AuInO₄Zn (#160)
functional: DFT (PBEsol)
unit cell volume (hexagonal axes, 21 atoms): 271.9 Å³

cubic antiperovskite ClLi₃O
functional: DFT-LDA
unit cell volume: 55.04 Å³
number of atoms in the cell: 5

AsFeMn (#189)
functional: DFT-LDA
unit cell volume (9 atoms): 109.0 Å³
volume per atom: 12.11 Å³

Fe₄GeSi₃ (#229)
functional: DFT (PBEsol)
unit cell volume: 169.0 Å³
number of formula units Z: 2

HfO₆Sr₂Ti (#225)
functional: r2SCANh
unit cell volume: 512.4 Å³
number of formula units Z: 4

Ga₂MnMoO₆ (#15)
functional: r2SCAN+U
unit cell volume: 469.2 Å³
number of atoms in the cell: 40

CGe₃Sn₄ (#38)
functional: DFT (r2SCAN)
unit cell volume (Z = 2): 412.1 Å³

FeOsY (#74)
functional: DFT (r2SCAN)
unit cell volume: 208.4 Å³
number of atoms in the cell: 12
volume per atom: 17.37 Å³

KO₂Ti (#166)
functional: DFT (r2SCAN)
unit cell volume (hexagonal axes): 150.8 Å³
number of formula units Z: 3

CdHgZn5S7 (R3m)
functional: MACE-MPA-0+D3(BJ) (machine-learned potential)
unit cell volume (hexagonal axes): 886.5 Å³
number of formula units Z: 3

CCrN₂Nb₂ (#139)
functional: DFT (PBEsol)
unit cell volume: 122.1 Å³
number of atoms in the cell: 12
volume per atom: 10.17 Å³

IrNaO₄Y (#62)
functional: DFT (r2SCAN)
unit cell volume: 340.5 Å³
number of atoms in the cell: 28

OsPt₄ (#87)
functional: DFT (r2SCAN)
unit cell volume (Z = 2): 149.6 Å³

In₂Ta₃Zr₃ (#107)
functional: hybrid DFT (HSE06)
unit cell volume: 329.9 Å³
number of atoms in the cell: 16
volume per atom: 20.62 Å³

Hf3B4 (Immm)
functional: hybrid DFT (HSE06)
unit cell volume (Z = 2): 162.6 Å³

Hf₂S (#194)
functional: PET-OMAD-S (machine-learned potential)
unit cell volume (Z = 2): 113.3 Å³
volume per atom: 18.88 Å³